Calculated properties

Formula & Space group & Method & Remark & Result & observed \\
\hline
Ca2Ir3AuGa4 & P-4m2 & r2SCAN meta-GGA & - & distance to the convex hull 29 meV/atom; energy of cohesion 4.67 eV per atom; density of states at the Fermi level 0.37 per eV per atom; band-structure Sommerfeld coefficient γ_band 8.8 mJ/(mol K²); density 10.21 g/cm3; formation enthalpy with spin-orbit coupling -0.625 eV per atom & - \\
CmHCl2 & R3m & r2SCAN+rVV10 & - & isochoric heat capacity (50 K) 0.71 k_B per atom; isochoric heat capacity (100 K) 1.52 k_B per atom; isochoric heat capacity (200 K) 2.04 k_B per atom; isochoric heat capacity (298 K) 2.26 k_B per atom; isochoric heat capacity (600 K) 2.66 k_B per atom; isochoric heat capacity (1000 K) 2.85 k_B per atom & - \\
PbTcO4 & P2_1/c & r2SCAN meta-GGA & - & distance to the convex hull 65 meV/atom; energy of cohesion 4.85 eV per atom; density of states at the Fermi level 0.14 per eV per atom; band-structure Sommerfeld coefficient γ_band 1.98 mJ/(mol K²); density 6.74 g/cm3; formation enthalpy with spin-orbit coupling -1.391 eV per atom & - \\
La3In4 & Immm & r2SCAN meta-GGA & - & distance to the convex hull 37 meV/atom; energy of cohesion 3.69 eV per atom; density of states at the Fermi level 0.65 per eV per atom; band-structure Sommerfeld coefficient γ_band 10.71 mJ/(mol K²); density 6.52 g/cm3 & - \\
Mo4Pt & R-3m & PBEsol+DMFT & - & Sommerfeld coefficient γ 9.620 mJ/(mol K²) & - \\
Sr2UHfP4 & P2/m & r2SCAN meta-GGA & - & distance to the convex hull 5 meV/atom; energy of cohesion 4.99 eV per atom; density of states at the Fermi level 0.25 per eV per atom; band-structure Sommerfeld coefficient γ_band 4.72 mJ/(mol K²); density 6.12 g/cm3; formation enthalpy with spin-orbit coupling -1.375 eV per atom & - \\
Pd9Au2Sn & P4/mmm & r2SCAN meta-GGA & - & distance to the convex hull 14 meV/atom; energy of cohesion 4.13 eV per atom; density of states at the Fermi level 0.80 per eV per atom; band-structure Sommerfeld coefficient γ_band 22.7 mJ/(mol K²); density 12.99 g/cm3; formation enthalpy with spin-orbit coupling -0.215 eV per atom & - \\
potassium hydride (KH) & Fm-3m & r2SCAN meta-GGA & - & isochoric molar heat capacity at 50 K 13.2 J/(mol K); isochoric molar heat capacity at 100 K 21.4 J/(mol K); isochoric molar heat capacity at 200 K 30.4 J/(mol K); isochoric molar heat capacity at 298 K 37.4 J/(mol K); isochoric molar heat capacity at 600 K 45.8 J/(mol K); isochoric molar heat capacity at 1000 K 48.2 J/(mol K) & heat capacity = 37.91 J/(mol K) \\
Ba2FeS3 & Pnma & r2SCAN+rVV10 & - & isochoric molar heat capacity at 50 K 48.6 J/(mol K); isochoric molar heat capacity at 100 K 96.6 J/(mol K); isochoric molar heat capacity at 200 K 131.4 J/(mol K); isochoric molar heat capacity at 298 K 141.0 J/(mol K); isochoric molar heat capacity at 600 K 147.6 J/(mol K); isochoric molar heat capacity at 1000 K 148.8 J/(mol K) & - \\
amorphous Hf27.7Si10.8O30.8N30.8 & - & r2SCAN+rVV10 & a learned potential made the glass & vibrational entropy at 300 K 2.21 k_B per atom; ZPE 79.0 meV/atom & - \\
D019 Fe3Sn & - & PBEsol+DMFT & - & Sommerfeld coefficient γ 185.80 mJ/(mol K²) & - \\
Ti3Ni4 & R-3 & r2SCAN meta-GGA & - & distance to the convex hull 16 meV/atom; energy of cohesion 5.07 eV per atom; density of states at the Fermi level 0.67 per eV per atom; band-structure Sommerfeld coefficient γ_band 11.06 mJ/(mol K²); density 6.99 g/cm3 & - \\
Ga2AlBN4 & P-42m & PET-OMAD-S (machine-learned potential) & - & lowest zone-centre optic mode frequency (negative when imaginary) 190.8 1/cm; average linear thermal expansion coefficient at 300 K 3.386 10⁻⁶/K; Grüneisen constant γ at 300 K 0.831; C_p at 300 K 124.88 J/(mol K); entropy at 298.15 K 96.16 J/(mol K) & - \\
BaSrAuBi & F-43m & r2SCAN+rVV10 & - & phonon entropy S_ph(50 K) 61.6 J/(mol K); phonon entropy S_ph(100 K) 118.8 J/(mol K); phonon entropy S_ph(200 K) 184.8 J/(mol K); phonon entropy S_ph(298 K) 224.0 J/(mol K); phonon entropy S_ph(600 K) 293.2 J/(mol K); phonon entropy S_ph(1000 K) 344.0 J/(mol K) & - \\
PtIn2 & - & r2SCAN meta-GGA & - & reaction volume change ΔV/V_0 (elements → compound) -3.24 %; heat of formation (ΔH_form) -175.98 kJ/mol; signed distance to the convex hull of competing phases (negative if stable) -14.52 kJ/mol; E 85.100 GPa; bulk elastic modulus 107.8 GPa; modulus of rigidity 31.1 GPa & - \\
Mo4RhB4 & C2/m & PET-MAD, harmonic, on a structure that the potential relaxed and DFT didn't & - & upper-to-lower edge frequency ratio of the lowest phonon band gap (machine-learning potential, 1 if no gap) 1.53; MLIP zero-point energy E_ZPE 63.7 meV/atom; vibrational entropy at 298 K by a learned potential 178.2 J/(mol K) & - \\
PtAg3 & P4/mmm & r2SCAN meta-GGA & - & lowest zone-centre optic mode frequency (negative when imaginary) 71.17 1/cm; average linear thermal expansion coefficient at 300 K 15.70 10⁻⁶/K; Grüneisen constant γ at 300 K 2.580; C_p at 300 K 101.64 J/(mol K); entropy at 298.15 K 168.16 J/(mol K) & - \\
Ti2TaNb & F-43m & r2SCAN meta-GGA & - & distance to the convex hull 43 meV/atom; energy of cohesion 5.90 eV per atom; density of states at the Fermi level 1.21 per eV per atom; band-structure Sommerfeld coefficient γ_band 11.40 mJ/(mol K²); density 8.66 g/cm3; formation enthalpy with spin-orbit coupling 0.039 eV per atom & - \\
BeGeN2 & I-42d & DFT (PBEsol) & - & lowest zone-centre optic mode frequency (negative when imaginary) 256.3 1/cm; ⟨ε_∞⟩ 5.281; average linear thermal expansion coefficient at 300 K 3.712 10⁻⁶/K; Grüneisen constant γ at 300 K 0.846; C_p at 300 K 59.24 J/(mol K); entropy at 298.15 K 42.32 J/(mol K) & - \\
amorphous Hf-Al-Zr-Si-O (cation ratio Hf:Al:Zr:Si = 46:25:17:12) & - & r2SCAN+rVV10 & a learned potential made the glass & vibrational entropy at 300 K 2.13 k_B per atom; ZPE 77.3 meV/atom & - \\
Ca4Ag2Au5 & P2/m & r2SCAN meta-GGA & - & distance to the convex hull 68 meV/atom; energy of cohesion 3.45 eV per atom; density of states at the Fermi level 0.32 per eV per atom; band-structure Sommerfeld coefficient γ_band 8.4 mJ/(mol K²); density 8.82 g/cm3; formation enthalpy with spin-orbit coupling -0.614 eV per atom & - \\
TaPd4Pt4 & I4/mmm & r2SCAN meta-GGA & - & distance to the convex hull 0.0 meV/atom; energy of cohesion 5.63 eV per atom; density of states at the Fermi level 0.93 per eV per atom; band-structure Sommerfeld coefficient γ_band 19.80 mJ/(mol K²); density 16.78 g/cm3; formation enthalpy with spin-orbit coupling -0.391 eV per atom & - \\
GdCoOs & Imma & r2SCAN meta-GGA & - & distance to the convex hull 0.0 meV/atom; energy of cohesion 5.83 eV per atom; density of states at the Fermi level 0.52 per eV per atom; band-structure Sommerfeld coefficient γ_band 3.66 mJ/(mol K²); density 13.16 g/cm3; formation enthalpy with spin-orbit coupling -0.220 eV per atom & - \\
Sc8Zr2In & C2/m & r2SCAN meta-GGA & - & distance to the convex hull 59 meV/atom; energy of cohesion 4.27 eV per atom; density of states at the Fermi level 1.18 per eV per atom; band-structure Sommerfeld coefficient γ_band 30.5 mJ/(mol K²); density 4.13 g/cm3 & - \\